Calculated properties

- Er3GaS6 in Cmc21, at 300 K: DFT (r2SCAN) frequency below which heat is carried in 100 nm grains (50%) 45 cm-1, frequency below which heat is carried in 100 nm grains (90%) 117 cm-1
- GaRhS3 in Pnma, at 600 K: DFT (r2SCAN) frequency below which heat is carried in 100 nm grains (50%) 83 cm-1, frequency below which heat is carried in 100 nm grains (90%) 145 cm-1
- KCeSe4 in P4/nbm, at 300 K: r2SCAN+rVV10 frequency below which heat is carried in 100 nm grains (50%) 52 cm-1, frequency below which heat is carried in 100 nm grains (90%) 108 cm-1
- Ba3Se2S in Immm, at 300 K: r2SCAN+rVV10 frequency below which heat is carried in 100 nm grains (50%) 58 cm-1, frequency below which heat is carried in 100 nm grains (90%) 99 cm-1